Ca4Rh2Ag [#139]
functional: r2SCAN meta-GGA
elastic constant C11: 90.9 GPa
elastic constant C12: 38.4 GPa
elastic constant C13: 27.7 GPa
elastic constant C33: 93.6 GPa
elastic constant C44: 16.5 GPa
elastic constant C66: 28.3 GPa

Ca3InN3 [#63]
functional: r2SCAN meta-GGA
elastic constant C44: 46.4 GPa
elastic constant C55: 43.1 GPa
elastic constant C66: 47.2 GPa

Sr2CuF8 [#2]
functional: r2SCAN meta-GGA
elastic constant C24: 0.6 GPa
elastic constant C25: 1.9 GPa
elastic constant C26: -11.4 GPa
elastic constant C34: 10.5 GPa
elastic constant C35: 9.3 GPa
elastic constant C36: -14.8 GPa

Sr6Ta2O11 [P1]
functional: r2SCAN meta-GGA
elastic constant C44: 52.3 GPa
elastic constant C55: 47.4 GPa
elastic constant C66: 45.6 GPa
elastic constant C14: -2.1 GPa
elastic constant C15: 1.3 GPa
elastic constant C16: 4.6 GPa

SrP2O6 [#14]
functional: r2SCAN meta-GGA
elastic constant C46: 1.4 GPa

Pb2SiSe4 [#14]
functional: r²SCAN+rVV10
elastic constant C44: 11.8 GPa
elastic constant C55: 21.2 GPa
elastic constant C66: 11.1 GPa
elastic constant C15: -1.2 GPa
elastic constant C25: -1.2 GPa
elastic constant C35: -2.8 GPa

MgInAlS4 [#74]
functional: r2SCAN meta-GGA
elastic constant C44: 53.4 GPa
elastic constant C55: 50.2 GPa
elastic constant C66: 26.9 GPa

SrMgSn [#189]
functional: r2SCAN meta-GGA
elastic constant C11: 76.9 GPa
elastic constant C12: 16.5 GPa
elastic constant C13: 22.0 GPa
elastic constant C33: 80.2 GPa
elastic constant C44: 36.6 GPa

Cs2U2W2O13 [P-1]
functional: r2SCAN meta-GGA
elastic constant C24: -4.2 GPa
elastic constant C25: -1.9 GPa
elastic constant C26: -26.1 GPa
elastic constant C34: 0.0 GPa
elastic constant C35: -7.8 GPa
elastic constant C36: -9.1 GPa

Tm2S3 [#167]
functional: r2SCAN meta-GGA
elastic constant C11: 125 GPa
elastic constant C12: 68.8 GPa
elastic constant C13: 59.7 GPa
elastic constant C33: 115 GPa
elastic constant C44: 39.3 GPa
elastic constant C14: -3.3 GPa

MnAmOTe2 [#12]
functional: r2SCAN meta-GGA
elastic constant C44: 24.6 GPa
elastic constant C55: 18.6 GPa
elastic constant C66: 37.8 GPa
elastic constant C15: -0.8 GPa
elastic constant C25: -2.8 GPa
elastic constant C35: 7.3 GPa

MnSiN2 [#33]
functional: r2SCAN meta-GGA
elastic constant C44: 97.0 GPa
elastic constant C55: 79.1 GPa
elastic constant C66: 104 GPa